Computed values

Compound & Symmetry & Method & Result \\
\hline
BeGeN2 & I-42d & PET-OMAD-S (machine-learned potential) & cell volume 147.0 Å³; number of formula units Z 4 \\
Ba3Sr2Ti5O15 & C2/m & optB88-vdW & conventional cell volume 627.5 Å³; number of atoms in the cell 50 \\
Cs₄NaSnWO₃F₉ & P3m1, trigonal & DFT-r2SCAN & conventional cell volume (38 atoms) 713.6 Å³ \\
Au₃Bi intermetallic & Fm3̄m, cubic & MACE-MPA-0 (machine-learned potential) & cell volume V 336.0 Å³; number of formula units Z 4 \\
In₂Al₃P₄As & R3m, rhombohedral & GFN1-xTB (tight binding) & unit cell volume (hexagonal axes) 702.9 Å³; number of formula units Z 3; volume per atom 23.43 Å³ \\
rubidium niobium sulfide (Rb₃NbS₄) & I4̄2m, tetragonal & MACE-MPA-0+D3(BJ) (machine-learned potential) & volume of the unit cell (16 atoms) 623.5 Å³; volume per atom 38.97 Å³ \\
SnPbGe₂Se₃S & Cm, monoclinic & rVV10 & unit cell volume 846.6 Å³; number of formula units Z 4; volume per atom 26.46 Å³ \\
RuAl₂ intermetallic & Cmcm, orthorhombic & AM05 & unit-cell volume (12 atoms) 164.1 Å³ \\
rock-salt AgF & - & HSEsol & cell volume V 117.4 Å³; number of atoms in the cell 8 \\
ordered Rb₀.₈Cs₀.₂H & R3̄m, rhombohedral & r²SCAN+D4 & unit cell volume (hexagonal axes, 30 atoms) 820.4 Å³; volume per atom 27.35 Å³ \\
Ba2AuNpS5 & Cmc21 & r²SCAN+rVV10 & cell volume 929.2 Å³; number of formula units Z 4 \\
CdPbGePAs & P1, triclinic & DFT-PBEsol & cell volume V 121.4 Å³; number of atoms in the cell 5 \\